Calculated properties

Ga3AgAs2Te2 (P-4m2, no. 115) was studied in DFT-r2SCAN, where its lowest zone-center optical phonon frequency (negative if imaginary) equals 29.22 1/cm, its mean linear thermal expansivity at room temperature equals 7.353 ppm/°C, its average Grüneisen parameter at room temperature equals 0.854, its heat capacity C_p at room temperature equals 190.88 J/(mol K) and its entropy at 298.15 K equals 308.08 J/(mol K). Within DFT-r2SCAN, YGG (yttrium gallium garnet) (Y3Ga5O12) is found to have an isochoric heat capacity C_V at T = 50 K of 42 J/(mol K), an isochoric heat capacity C_V at T = 100 K of 142 J/(mol K), an isochoric heat capacity C_V at T = 200 K of 298 J/(mol K), an isochoric heat capacity C_V at T = 298 K of 380 J/(mol K), an isochoric heat capacity C_V at T = 600 K of 462 J/(mol K) and an isochoric heat capacity C_V at T = 1000 K of 484 J/(mol K). Within DFT-r2SCAN, calcium disilicide (CaSi2) (P4332, no. 212) is found to have a lowest zone-center optical phonon frequency (negative if imaginary) of 74.18 1/cm, a mean linear thermal expansivity at room temperature of 11.24 ppm/°C, an average Grüneisen parameter at room temperature of 1.349, a heat capacity C_p at room temperature of 67.32 J/(mol K) and an entropy at 298.15 K of 83.64 J/(mol K). VPd3 (Pm-3m) (+0.8% biaxial strain in the (111) plane) was studied in PBEsol+DMFT (remark: not the ground state), where its linear specific heat coefficient γ equals 74.48 mJ/(mol K²). Pd4La3Ca2 (P21/c, no. 14) was studied in DFT-r2SCAN, where its energy above the ground-state hull equals 29 meV atom⁻¹, its E_coh equals 4.31 eV per atom, its density of states at the Fermi level equals 0.64 per eV per atom, its bare electronic specific heat coefficient γ equals 13.68 mJ/(mol K²) and its ρ_calc equals 6.46 g/cm³. Within DFT-r2SCAN, Ni6Mo6C (Fd-3m, no. 227) is found to have an energy above the ground-state hull of 0.0 meV atom⁻¹, an E_coh of 5.41 eV per atom, a density of states at the Fermi level of 0.97 per eV per atom, a bare electronic specific heat coefficient γ of 29.8 mJ/(mol K²) and a ρ_calc of 9.84 g/cm³. Within a learned potential, harmonic, on a structure that the potential relaxed and DFT didn't, Ba2AuScO4 (P4/mmm) is found to have an upper-to-lower edge frequency ratio of the lowest phonon band gap (machine-learning potential, 1 if no gap) of 1.15, a zero-point vibrational energy (ZPVE) from a machine-learning interatomic potential of 48.9 meV atom⁻¹ and a harmonic lattice entropy at 298 K from ML force field phonons of 227.2 J/(mol K). Within DFT-r2SCAN, Pt4Mg4Y3 (Immm, no. 71) is found to have an energy above the ground-state hull of 39 meV atom⁻¹, an E_coh of 4.77 eV per atom, a density of states at the Fermi level of 0.46 per eV per atom, a bare electronic specific heat coefficient γ of 12.1 mJ/(mol K²), a ρ_calc of 8.32 g/cm³ and a DFT+SOC formation energy of -0.939 eV per atom.